Computed values

| Formula | Symmetry | Theory | Result |
|---|---|---|---|
| Y6NiI10 | P-1 | r²SCAN+rVV10 | hole effective mass at 18° from the b axis 0.98 m₀; hole mass 28° off the bc-plane normal 2.3 m₀; hole effective mass at 9° from the c* axis 7.6 m₀ |
| rhombohedral PdCaBa3O6 | R-3c | DFT (r2SCAN) | m_h* (ab plane) 3.0 m₀; m_h* along c 1.8 m₀ |
| BaFeBr4 | I4122 | r²SCAN+U+rVV10 | m_h* (ab plane) 27 m₀; m_h* along c 6.3 m₀ |
| monoclinic Bi2TmTl3Se6 | C2/m | r²SCAN+rVV10 | hole effective mass at 5° from the c* axis 0.46 m₀; m* of holes at 5° from the a-axis 1.0 m₀; hole effective mass along the b axis 1.2 m₀ |
| monoclinic AgSeO4 | C2/c | DFT (r2SCAN) | hole mass 2° off the c-axis 1.5 m₀; hole mass 2° off the bc-plane normal 2.8 m₀; hole effective mass along the b axis 5.2 m₀ |
| CrOF | Pmmn | r²SCAN+U+rVV10 | hole effective mass along the b axis 0.64 m₀; a-axis hole effective mass 2.9 m₀ |
| triclinic SnFeNa2F6 | P1 | r²SCAN+U | hole mass 21° off [11−1] 14 m₀; hole mass 24° off [1−1−1] 33 m₀ |
| rhombohedral VTiO3 | R3c | r²SCAN+U | m_h* (ab plane) 4.6 m₀; m_h* along c 1.5 m₀ |